DFT results

HSE06 predicts that O in an interstitial site at the interface between ZrSi2(010) and the Si(001) substrate (areal density 1.69 × 10¹⁴ cm⁻²) (remark: an idealized interface; the same calculation in r2SCAN failed its lab check) has a dopant-induced shift of the electron Schottky barrier of -0.07 eV. r²SCAN with HSE06 band edges gives Co_{i} in Co1 S3 Sb1 (Pnma) (remark: further charges may be stable) an ε(+2/+1) − E_v of 0.33 eV and an E_c − ε(+2/+1) of 0.73 eV. r²SCAN+U shifted to the HSE06 gap gives Ag1 F6 Mo1 (P-1) a RI (long-wavelength limit) of 1.74, an electronic dielectric constant of 3.01, a refractive index at 589 nm of 1.94, a zero-frequency electronic birefringence Δn(0) of 0.094, a birefringence at a wavelength of 589 nm of 0.230 and a direct absorption onset at α = 1 μm⁻¹ of 2.11 eV. r2SCAN predicts that Ni3GaSi2 (P6/mmm) has a calculated band gap of 0.0 eV. r2SCAN gives B6 Nb4 Ti1 (Cmmm) a Ti 3d partial density of states at the Fermi level per eV per Ti atom of 0.39, a Nb 4d partial density of states at the Fermi level per eV per Nb atom of 0.37 and a B 2p partial density of states at the Fermi level per eV per B atom of 0.044. r²SCAN shifted to the HSE06 gap predicts that Ca6 Cl3 N1 P2 (C2/m) has a RI (long-wavelength limit) of 2.19, an electronic dielectric constant of 4.81, a refractive index at 589 nm of 2.35, a zero-frequency electronic birefringence Δn(0) of 0.059, a birefringence at a wavelength of 589 nm of 0.110 and a direct absorption onset at α = 1 μm⁻¹ of 2.87 eV. r²SCAN+rVV10 gives glassy Ta2O5-Bi2O3-Al2O3 (29 mol% Bi2O3 and 10 mol% Al2O3, balance Ta2O5) (remark: a learned potential made the glass) an average Z*(Al) of 3.29 e, an average Z*(Bi) of 4.38 e, an average Z*(O) of -2.50 e and an average Z*(Ta) of 5.94 e. r²SCAN+rVV10 gives CuSn(NH3)2(OH)6 (P-1) a first moment of the normalized nitrogen partial phonon density of states of 593 cm⁻¹, a first moment of the normalized hydrogen partial phonon density of states of 1709 cm⁻¹, a first moment of the normalized copper partial phonon density of states of 193 cm⁻¹, a first moment of the normalized tin partial phonon density of states of 195 cm⁻¹ and a first moment of the normalized oxygen partial phonon density of states of 412 cm⁻¹. HSE06 predicts that Cr2 O6 Sc1 V1 (R3) (remark: not the ground state) has a calculated band gap of 3.2 eV. r2SCAN predicts that Cu1 Er3 S7 Sn1 (P6_3) (remark: signs depend on the cell's orientation) has a piezoelectric modulus e14 of 0.10 C m⁻², a piezoelectric modulus e15 of 0.19 C m⁻², a piezoelectric modulus e31 of 0.03 C m⁻² and a piezoelectric modulus e33 of -0.73 C m⁻². r2SCAN gives Mn2 S4 Sr1 (Fdd2) a B_0 of 50 GPa. HSE06 predicts that a film of cubic CdSe(110) on tetragonal AgInSe2(110) (remark: not checked against measurements) has a valence band offset E_v(CdSe) − E_v(AgInSe2) of -0.34 eV and a conduction band offset E_c(CdSe) − E_c(AgInSe2) of 0.15 eV.